## CaCu4Zn8 (I4/mmm, no. 139)
r²SCAN results
conventional cell volume: 373.4 Å³
number of formula units Z: 2